- hexagonal LaCl3 in P63/m: r²SCAN unit-cell volume 214.7 Å³, number of atoms in the cell 8
- Mg5ZnP2BiAs in Amm2: PBEsol (remark: doubtful) unit cell volume 468.4 Å³, number of atoms in the cell 20, volume per atom 23.42 Å³